Simulation summary

With r2SCAN+rVV10, we obtain for trigonal NiTc₂O₈(0001) surface [P3̄m1, No. 164] a surface ionization energy (IE) calculated with a semilocal XC functional of 8.16 eV and a CBM depth below vacuum (semi-local functional) of 5.63 eV.